First-principles data

r²SCAN gives Cs3GdO3 (space group C2/m) a cell volume of 766.4 Å³ and a number of formula units Z of 4.